DFT results

Task: estimate the PBEsol result for Cs2ZnGe3Se8 [P212121].
Answer: unit cell volume 1673 Å³ and number of formula units Z 4

Q: What does rVV10 give for triclinic platinum nickel palladium oxide (Pt2NiPdO8) [P-1, #2]?
A: The unit cell volume (12 atoms) is 137.3 Å³.

Task: estimate the HSE06 result for orthorhombic nickel oxide (Ni3O4) [Cmmm, #65] (remark: not the ground state; doubtful: it relaxed to a cell whose proportions differ from the given one's by over 8%).
Answer: cell volume V 133.6 Å³ and number of formula units Z 2

Task: estimate the vdW-DF-cx result for hexagonal calcium gold arsenide (CaAuAs) [P63/mmc, #194].
Answer: unit cell volume 133.5 Å³ and number of formula units Z 2

Q: What does PBEsol give for HfSnO4 [R-3m]?
A: The unit cell volume (hexagonal axes) is 194.7 Å³ and the number of atoms in the cell is 18.

Task: estimate the PBEsol result for cubic titanium nickel silicide (TiNiSi) [F-43m, #216].
Answer: conventional cell volume (Z = 4) 167.8 Å³ and volume per atom 13.98 Å³

Task: estimate the r2SCAN result for monoclinic Sc3O4F [C2/m, #12].
Answer: unit cell volume 429.8 Å³, number of atoms in the cell 32 and volume per atom 13.43 Å³

Q: What does r2SCAN give for GdSnN [P4/nmm]?
A: The unit cell volume (Z = 2) is 134.8 Å³.